Calculated properties

Pt2AgSe3 in P-3m1, #164, 600 K by r²SCAN → lattice thermal conductivity 0.98 W/(m K), isotopically pure lattice thermal conductivity 0.99 W/(m K), lattice thermal conductivity in 100 nm grains 0.86 W/(m K), lattice thermal diffusivity 0.50 mm²/s, isochoric heat capacity 1.96 MJ/(m³ K), heat capacity weighted anharmonic linewidth percent of frequency 3.8
MnZnAsO6 in P-31c, #163, 600 K by r²SCAN+U (remark: metallic, and in good metals electrons carry most of the heat; the lattice part leaves out scattering by electrons, so may be too high) → lattice thermal conductivity within one 100 nm grain (a) 2.7 W/(m K), lattice thermal conductivity within one 100 nm grain (b) 2.7 W/(m K), lattice thermal conductivity within one 100 nm grain (c) 1.9 W/(m K)
cadmium pyroarsenate in Fd-3m, #227 by HSE06 → calculated band gap 0.73 eV
ordered YAs0.25P0.75 in Cmmm, #65 by r²SCAN → interband ε2 (0.5 eV) 0.61, interband ε2 (0.75 eV) 0.63, interband ε2 (1 eV) 7.1, interband ε2 (1.25 eV) 10, interband ε2 (1.5 eV) 11, interband ε2 (2 eV) 10
Nb6WIr in Amm2 by r²SCAN → shear modulus 78.0 GPa, Young's modulus 209 GPa, Poisson ratio 0.34, density 11.4 g/cm³, hydrostatic bulk modulus 219 GPa, universal anisotropy index 0.45
Sn3Ba2O8 in C2/m, #12 by PBE0, of the electrons alone, at long wavelengths → birefringence 0.079, refractive index 1.834
Cu2La2Ba4O9 in P-4n2, #118 by r²SCAN+U → energy of formation -2.70 eV/atom
iron trigallide in P42/mnm, #136, gallium monovacancy (V_Ga), Wyckoff position 4c at (0, 0.5, 0) by r²SCAN with HSE06 band edges → unpaired electrons (charge +3) 6, unpaired electrons (charge +2) 5
MnFePt2 in I-4m2 by PET-OMat-S (machine-learned potential) → lowest optical phonon at the zone centre (negative if imaginary) 107.9 cm⁻¹
SnSrSeS in Pmm2, #25 by HSE06 + SOC → undoped Seebeck coefficient (a, 300 K) -218 μV/K, undoped Seebeck coefficient (a, 600 K) -133 μV/K, undoped Seebeck coefficient (a, 900 K) -125 μV/K, undoped Seebeck coefficient (b, 300 K) 687 μV/K, undoped Seebeck coefficient (b, 600 K) 446 μV/K, undoped Seebeck coefficient (b, 900 K) 374 μV/K
Pt6PdRh5 in Immm, #71 by r²SCAN → log moment slope with log volume 11.1, hydrostatic bulk modulus 225 GPa
AcAgHg2F8 in I-4m2 by r²SCAN shifted to the HSE06 gap → refractive index at long wavelengths 1.67, electronic permittivity 2.79, refractive index at 589 nm 1.69, birefringence at long wavelengths 0.002, birefringence at 589 nm 0.003, onset of direct absorption at 1 per μm 3.61 eV